First-principles data

Within r²SCAN, scandium rhodium antimonide (Sc6RhSb2) (space group No. 189) is found to have a wavelength (dip in reflectance) of 520 nm and a reflectance (dip in reflectance) of 35 %.